At the LDA against the same structure level, Na3POS3 (R3m) (compare: structure) shows a LDA energy relative to the lower-energy structure reported for its trial of 15 meV atom⁻¹.
At the LDA against the same structure level, B2 CaPd (compare: structure) shows a LDA energy relative to the lower-energy structure reported for its trial of -2 meV atom⁻¹.